Computed values

1. CaPdAu2 in No. 123: r2SCAN Bader partial charge averaged over Ca sites 1.38 e, Bader partial charge averaged over Pd sites -0.30 e, Bader partial charge averaged over Au sites -0.54 e
2. BaSrRhCu in No. 160: r2SCAN+rVV10 theoretical bandgap energy 0.00 eV
3. AgScZrSe4 in No. 74: r2SCAN and r2SCAN+rVV10 static relative permittivity 26.6
4. ZB InP, Cd_In-Cd_In pair: HSE06 (remark: shallow levels aren't counted) most negative thermodynamically stable charge state -2 e
5. K2CaCeSe4 in No. 10: r2SCAN+rVV10 E_hull 6 meV atom⁻¹, atomisation energy per atom 4.29 eV atom⁻¹, D_calc 4.03 g/cm^3
6. La4N2S3 in C2/c: r2SCAN heat capacity per unit mass at constant volume and 298 K 0.297 J/g·K
7. CrP4 in No. 15: vdW-DF-cx net magnetization 0.00 μ_B/atom
8. Sc2ZrSb3 in I4/mmm: r2SCAN+rVV10 Bader partial charge averaged over Sc sites 1.56 e, Bader partial charge averaged over Zr sites 1.55 e, Bader partial charge averaged over Sb sites -1.56 e